thallium hexafluorosilicate (Fm-3m) | SevenNet-0 (machine-learned potential) | cell volume (36 atoms) 649.4 Å³ | volume per atom 18.04 Å³
ScRbF₄ (P4/mmm) | r2SCAN+rVV10 | cell volume (6 atoms) 106.1 Å³